DFT results

| Compound | Symmetry | System | Theory | Result |
|---|---|---|---|---|
| LuBiO3 | R-3 | - | r2SCAN shifted to the HSE06 gap | direct optical absorption onset E_onset at 1 μm⁻¹ 3.72 eV; calculated blueshift of the absorption onset from the bandgap 0.03 eV; direct optical absorption onset E_onset at 10 μm⁻¹ 4.56 eV; direct absorption coefficient at 589 nm 0.00 per μm; limiting efficiency of a 0.5-micrometre-thick solar cell based on the direct absorption spectrum 0.4 % |
| Ba2BiInSe5 | Cmc21 | at 300 K | r2SCAN+rVV10 | median v_g (heat carriers, lowest-κ direction) 1.2 km/s; median heat-carrier lifetime in the least thermally conductive direction 20 ps |